Task: estimate the r²SCAN+U result for monoclinic Fe3 O14 P4 Zn1 [P21/c].
Answer: Zn-site V_zz -3.78 ×10²¹ V/m², asymmetry parameter of the electric field gradient at Zn 0.86, modulus of the zinc nuclear quadrupole coupling e²Qq/h 11.2 MHz and highest pure quadrupole resonance frequency of zinc 3.02 MHz

Q: What does r2SCAN give for tetragonal Au4 Ga1 Si3 Sr2 [P-4m2]?
A: The number of 3p electrons per silicon atom in filled states is 3.3 and the silicon 3p band centre (filled states only, Fermi level at zero) is -3.35 eV.